- Ag$_{12}$In$_{3}$Sn (space group P4/mmm): r2SCAN Bader partial charge averaged over Ag sites -0.13 e, Bader partial charge averaged over In sites 0.44 e, Bader partial charge averaged over Sn sites 0.25 e
- Cu2GeSe2S (space group Cmc21): r2SCAN with spin–orbit coupling VB spin splitting 18 meV, valence-band spin-splitting constant 0.44 eV Å, CB spin splitting 18 meV, k-linear conduction-band spin-splitting coefficient 0.82 eV Å